DFT results

r2SCAN gives antiperovskite Ni$_{3}$ZnC a unit cell volume (5 atoms) of 52.00 Å³. MACE-MPA-0 (machine-learned potential) predicts that WMo$_{5}$ (space group C2/m, monoclinic) has a unit cell volume (Z = 2) of 188.8 Å³ and a volume per atom of 15.73 Å³. Hartree-Fock predicts that In$_{4}$AsPSb$_{2}$ (space group I$\bar{4}$, tetragonal) has a unit cell volume (16 atoms) of 511.2 Å³. SCAN+rVV10 predicts that NbS (space group P$\bar{6}$m2, hexagonal) has a unit cell volume (Z = 1) of 30.85 Å³ and a volume per atom of 15.43 Å³. r2SCAN+D3(BJ) gives SnBrI$_{3}$ (space group P2$_{1}$, monoclinic) a unit cell volume (10 atoms) of 451.6 Å³. PBEsol predicts that LaNi4Ga (space group P-6m2) has a unit cell volume of 86.55 Å³, a number of atoms in the cell of 6 and a volume per atom of 14.43 Å³. vdW-DF2 gives Cd3ZnSTeSe2 (space group Amm2) a unit cell volume of 499.3 Å³ and a number of atoms in the cell of 16. r2SCAN predicts that LaF (space group P$\bar{3}$m1, trigonal) has a unit cell volume (Z = 2) of 98.72 Å³. HSE06 gives NaGaGeSe$_{4}$ (space group I$\bar{4}$, tetragonal) a unit cell volume of 387.6 Å³, a number of formula units Z of 2 and a volume per atom of 27.68 Å³. LDA predicts that AuAlS$_{2}$ (space group P3m1, trigonal) has a unit cell volume of 69.52 Å³, a number of atoms in the cell of 4 and a volume per atom of 17.38 Å³. r2SCAN+rVV10 predicts that Al3BiTe6 (space group #1) has a unit cell volume of 2627 Å³, a number of atoms in the cell of 80 and a volume per atom of 32.84 Å³. r2SCAN gives Mg$_{3}$RuPd$_{2}$InGe$_{2}$ (space group Amm2, orthorhombic) a unit cell volume (18 atoms) of 303.0 Å³. rev-vdW-DF2 predicts that ZrPtSnSe$_{6}$ (space group P3m1, trigonal) has a unit cell volume (Z = 1) of 216.2 Å³ and a volume per atom of 24.02 Å³. r2SCAN predicts that tetragonal WSi$_{2}$ has a unit cell volume (Z = 2) of 80.52 Å³. MACE-MPA-0 (machine-learned potential) gives Zr$_{2}$FePt$_{3}$ (space group R$\bar{3}$m, rhombohedral) a unit cell volume (hexagonal axes) of 307.0 Å³ and a number of formula units Z of 3. MACE-MPA-0 (machine-learned potential) predicts that β-HgS (space group F-43m) has a unit cell volume of 217.1 Å³ and a number of atoms in the cell of 8. Stillinger-Weber (force field) gives Cd$_{2}$ZnSe$_{2}$Te (space group I$\bar{4}$m2, tetragonal) a unit cell volume (Z = 2) of 333.5 Å³ and a volume per atom of 27.79 Å³. PBE+D3(BJ) predicts that PbMg$_{2}$I$_{3}$Br$_{3}$ (space group Pm, monoclinic) has a unit cell volume of 589.2 Å³, a number of formula units Z of 2 and a volume per atom of 32.73 Å³. PET-OMat-S (machine-learned potential) predicts that LaMoGeN (space group P4/nmm) has a unit cell volume (8 atoms) of 142.1 Å³ and a volume per atom of 17.77 Å³. r2SCAN+U predicts that Ba$_{2}$UTiO$_{6}$ (space group Immm, orthorhombic) has a unit cell volume of 299.6 Å³ and a number of atoms in the cell of 20. r2SCAN gives Ca$_{2}$Y$_{3}$LuO$_{8}$ (space group Cm, monoclinic) a unit cell volume (Z = 2) of 390.6 Å³. PBEsol gives ZrAuSn (space group P6$_{3}$mc, hexagonal) a unit cell volume (Z = 2) of 121.6 Å³. PBE predicts that BiScO$_{3}$ (space group P3m1, trigonal) has a unit cell volume of 68.95 Å³ and a number of atoms in the cell of 5. r2SCAN predicts that Ta$_{2}$Cr$_{2}$C$_{3}$ (space group R$\bar{3}$m, rhombohedral) has a unit cell volume (hexagonal axes, 21 atoms) of 235.2 Å³. PET-OMat-S (machine-learned potential) predicts that Fe$_{3}$CoPdIr (space group P3m1, trigonal) has a unit cell volume (Z = 1) of 78.38 Å³. MACE-MPA-0 (machine-learned potential) predicts that AgRhO$_{2}$ (space group R$\bar{3}$m, rhombohedral) has a unit cell volume (hexagonal axes, Z = 3) of 151.9 Å³. PET-OMat-S (machine-learned potential) gives V$_{3}$Ag$_{2}$ (space group I4/mmm, tetragonal) a unit cell volume of 152.9 Å³ and a number of atoms in the cell of 10. OFR2 predicts that Ga$_{3}$NAs$_{2}$ (space group P3m1, trigonal) has a unit cell volume (12 atoms) of 223.0 Å³. WC gives WPtCu (space group P4/nmm, tetragonal) a unit cell volume of 84.49 Å³ and a number of atoms in the cell of 6. MACE-MPA-0 (machine-learned potential) predicts that ordered Mg$_{0.75}$Zn$_{0.25}$O (space group P2$_{1}$/m, monoclinic) has a unit cell volume of 156.3 Å³, a number of atoms in the cell of 16 and a volume per atom of 9.767 Å³. r2SCAN predicts that Hf$_{31}$WO$_{64}$ (space group P$\bar{4}$2m, tetragonal) has a unit cell volume (96 atoms) of 1062 Å³. r2SCAN gives NdSBr (space group P21/c) a unit cell volume (Z = 4) of 344.3 Å³.